DFT results

With r²SCAN, we obtain for MgCu4S3Te2 in R3m a cell volume (hexagonal axes) of 634.6 Å³, a number of atoms in the cell of 30 and a volume per atom of 21.15 Å³. Calculations on lead(II) bromide (PbBr2) in #164 with HSEsol yield a cell volume V of 109.9 Å³, a number of atoms in the cell of 3 and a volume per atom of 36.65 Å³. Calculations on Ge5 Sn3 in #6 with PET-OMat-S (machine-learned potential) yield a cell volume of 457.0 Å³ and a number of formula units Z of 2. Calculations on S4 Sn1 Ti1 in #74 with MACE-MPA-0 (machine-learned potential) yield a volume of the conventional unit cell (Z = 4) of 532.3 Å³. Calculations on TaWMo4RhIr in Pmm2 with MACE-MPA-0 (machine-learned potential) yield a unit cell volume (8 atoms) of 125.0 Å³. With r²SCAN, we obtain for Mn3 P1 in #82 (remark: doubtful) a volume of the unit cell of 413.6 Å³ and a number of atoms in the cell of 32. With vdW-DF-cx, we obtain for tin(IV) fluoride (SnF4) in #139 a cell volume of 138.9 Å³, a number of atoms in the cell of 10 and a volume per atom of 13.89 Å³. With r²SCAN, we obtain for silver subfluoride (Ag2F) in P-3m1 a conventional cell volume (Z = 1) of 44.48 Å³. Calculations on Hf1 O8 Si2 Zr1 in #119 with r²SCAN yield a cell volume of 260.7 Å³, a number of atoms in the cell of 24 and a volume per atom of 10.86 Å³. Calculations on Cu1 Pd3 Sb6 Sn2 in #148 with MACE-MPA-0 (machine-learned potential) yield a conventional cell volume (hexagonal axes) of 846.8 Å³ and a number of atoms in the cell of 36. Calculations on MnZn3Se4 in P-43m with MACE-MPA-0 (machine-learned potential) yield a cell volume V of 201.6 Å³ and a number of atoms in the cell of 8. With r2SCAN+D3(BJ), we obtain for NaCl-type copper(I) bromide a unit cell volume of 150.9 Å³ and a number of formula units Z of 4. With PET-OMat-S (machine-learned potential), we obtain for MnSe in P63/mmc a cell volume V (4 atoms) of 76.50 Å³. Calculations on Cl2 O2 Pb2 Sr1 in #12 with HSE06+D3 yield a unit cell volume (14 atoms) of 325.2 Å³. Calculations on C14 Ge1 Sn1 in #115 with GGA-PBEsol yield a cell volume V (16 atoms) of 121.2 Å³. Calculations on In2Al7 in P-31m with r²SCAN yield a volume of the conventional unit cell of 163.7 Å³ and a number of atoms in the cell of 9. With r²SCAN, we obtain for Cs4 F10 Np1 in #87 a unit-cell volume of 705.3 Å³ and a number of atoms in the cell of 30. Calculations on Bi2 Cr1 Cu1 O6 in #12 with GGA-PBEsol (remark: doubtful) yield a unit cell volume (Z = 2) of 240.1 Å³. With r2SCAN+rVV10, we obtain for Cs2BeF4 in Pnma a unit cell volume (Z = 4) of 518.0 Å³. With PBE+D3(BJ), we obtain for Al5 Ga3 S3 Se3 Te2 in #156 a unit-cell volume (16 atoms) of 394.4 Å³. With MACE-MPA-0 (machine-learned potential), we obtain for Ac in Fm-3m a volume of the conventional unit cell (4 atoms) of 180.6 Å³. Calculations on Ba2 Bi1 Pt4 Sn3 in #115 with r²SCAN yield a volume of the conventional unit cell (10 atoms) of 248.6 Å³. Calculations on Co1 Cu1 O6 Y2 in #148 with r²SCAN yield a volume of the unit cell (hexagonal axes) of 315.3 Å³ and a number of formula units Z of 3. Calculations on SnNbGe2 in Pmc21 with AM05 yield a unit cell volume (Z = 2) of 153.3 Å³. Calculations on Ag5 Zr3 in #123 with EAM (force field) (remark: doubtful: it relaxed to a cell whose proportions differ from the given one's by over 8%) yield a unit cell volume (Z = 1) of 157.8 Å³. With PET-MAD-S 1.6 (machine-learned potential), we obtain for Bi2 Br1 I1 Mg2 S4 in #8 a volume of the conventional unit cell of 502.0 Å³, a number of atoms in the cell of 20 and a volume per atom of 25.10 Å³. Calculations on C1 Ge3 Pb4 in #38 with GGA-PBEsol yield a unit cell volume of 474.2 Å³ and a number of formula units Z of 2. With GGA-PBEsol, we obtain for lithium orthozirconate (Li4ZrO4) in #63 a cell volume V of 381.2 Å³ and a number of formula units Z of 4. Calculations on C1 Ge2 Si1 in #115 with GGA-PBEsol yield a volume of the unit cell of 65.62 Å³ and a number of atoms in the cell of 4. With PET-OMAD-S (machine-learned potential), we obtain for W3Al in Pm-3n a unit-cell volume (Z = 2) of 121.7 Å³. With r²SCAN, we obtain for Mn2Co4GaGe in R-3m a cell volume V (hexagonal axes) of 274.8 Å³ and a number of atoms in the cell of 24. Calculations on BeHgCdS3 in Imm2 with GGA-PBEsol yield a unit cell volume (12 atoms) of 250.3 Å³ and a volume per atom of 20.86 Å³.